Computed values

When SrZr(PO4)2 (P-3m1) is calculated with r2SCAN, the absolute value of eQV_zz/h at the zirconium nucleus is 23.5 MHz, the highest ν_NQR(Zr) is 7.05 MHz, the electric field gradient V_zz at P is -3.88 ×10²¹ V/m² and the EFG asymmetry parameter η at the P site is 0.00.
When LuOsB2 (Pnma) is calculated with r2SCAN, the boron 2p occupation number per atom is 2.5 and the centroid of the occupied B 2p PDOS (E_F = 0) is -4.62 eV.
When VFe2Rh5 (Pbam) is calculated with r2SCAN, the ρλ product along the least favorable axis is 24.8 ×10⁻¹⁶ Ω m² and the spin polarization P of the electric current is 27 %.
When Mn2Al (I4/mmm) is calculated with r2SCAN, the CIELAB lightness is 76, the CIELAB red-green coordinate a* is -1, the b* (CIELAB color) is 4 and the C* is 4.
We ran LDA on a LiBa2CuP2(11-20) slab (P-6m2) (film thickness 10.7 Å) and found that its calculated min. direct gap is 0.600 eV.
When a Cr dopant on an Al site in brownmillerite dicalcium aluminate (under growth conditions most conducive to the defect, on the 4a site at (0, 0, 0.49)) is calculated with r²SCAN with HSE06 band edges (remark: further charges may be stable), the defect formation energy of the +2 charge state for E_F at the valence band edge is -1.70 eV, the defect formation energy of the +1 charge state for E_F at the valence band edge is -1.40 eV and the defect formation energy of the -1 charge state for E_F at the valence band edge is 4.58 eV.
We ran r2SCAN on EuAu (Pnma) and found that its bulk modulus B_0 is 52 GPa.
We ran r²SCAN+rVV10 on CdIn2I2Cl2 (C2/m) and found that its area-normalized exfoliation energy is 16.4 meV/Å^2, its exfoliation energy is 76 meV per atom and its monolayer ionization potential is 5.95 eV.
When CaZr4Pd5 (P4/mmm) is calculated with r2SCAN, the ρλ product along the least favorable axis is 53.3 ×10⁻¹⁶ Ω m².
We ran r2SCAN on a LiMnC(100) slab (Pbcm) and found that its E_surf is 0.9 J/m2.
We ran AM05 on a MgCdSTe(11-20) slab (R3m) (film thickness 4.3 Å) and found that its calculated min. direct gap is 2.894 eV.
When Ba3Ti2MoO9 (C2/m) is calculated with r²SCAN+U, the B/G ratio is 1.67, the P-wave velocity V_P is 7.06 km s⁻¹, the transverse elastic wave velocity v_t is 4.07 km s⁻¹, the Debye sound velocity v_D is 4.52 km s⁻¹, the Debye temperature θ_D is 572 K and the κ_min is 1.5 W/m·K.
We ran r2SCAN on a P dopant on an O site in cubic rhenium trioxide (Pm-3m) (substitution level 1/24) and found that its a-axis length is 3.726 Å, its mean dopant-site bond length (CN = 2) is 2.087 Å and its atomic volume change ΔΩ/Ω_0 is -1.635 %.
We ran PBE0 on the C–N complex (C_Si–N_O) in α-quartz silica (P3_221) (remark: C_Si–N_O(+2) has rearranged away from the named sites; the host may rearrange around C_Si–N_O(+1)) and found that its charge-state transition level (2+/1+) referenced to the VBM is 1.26 eV.
When Tl2LaYS4 (P2/m) is calculated with r²SCAN+rVV10, the electric field gradient V_zz at La is 5.94 ×10²¹ V/m², the EFG asymmetry parameter η at the La site is 0.47, the absolute value of eQV_zz/h at the lanthanum nucleus is 29.6 MHz, the highest ν_NQR(La) is 6.20 MHz, the electric field gradient V_zz at Y is 2.22 ×10²¹ V/m² and the EFG asymmetry parameter η at the Y site is 0.04.
We ran r²SCAN+rVV10 on Tl3Y3TiS8 (R-3m) and found that its thallium 6s occupation number per atom is 1.9, its centre of gravity of the occupied Tl 6s states with respect to the top of the valence band is -4.55 eV, its thallium 6p occupation number per atom is 0.9, its yttrium 4d occupation number per atom is 1.8, its titanium 3d occupation number per atom is 2.5 and its centre of gravity of the occupied Ti 3d states with respect to the top of the valence band is -3.11 eV.